Computed values

Compound; Space group; Functional; Result
In4GaAs2Sb3; Cm; PBE+D3; "conventional cell volume (20 atoms) 636.9 Å³; volume per atom 31.85 Å³"
Ba3TaN3; Cmcm; r2SCAN; "conventional cell volume 653.1 Å³; number of formula units Z 4"
In2Al2NAs3; Amm2; PBEsol; "conventional cell volume (16 atoms) 345.6 Å³; volume per atom 21.60 Å³"
SrLaCo2O5; P4/mmm; r²SCAN+rVV10; "conventional cell volume (9 atoms) 112.1 Å³; volume per atom 12.45 Å³"
Ga4PAsSb2; Pmm2; PET-OMat-S (machine-learned potential); conventional cell volume (8 atoms) 208.0 Å³
Eu3Al2P4; C2/c; PBE+U; "conventional cell volume 881.3 Å³; number of atoms in the cell 36; volume per atom 24.48 Å³"
Ti3VRu4; P4/mmm; PBEsol; conventional cell volume (8 atoms) 111.1 Å³
RhAlIn2; Pnma; r2SCAN; "conventional cell volume 311.6 Å³; number of formula units Z 4"
KNa2Au3SbP; R3m; PBEsol; "conventional cell volume (hexagonal axes) 583.1 Å³; number of atoms in the cell 24"
Ca2SSe; P-4m2; r2SCAN; conventional cell volume (4 atoms) 132.9 Å³
AlNi5; Cmmm; SevenNet-0 (machine-learned potential); conventional cell volume (12 atoms) 132.7 Å³
La2GeH2; P-3m1; HSE06; conventional cell volume (5 atoms) 111.3 Å³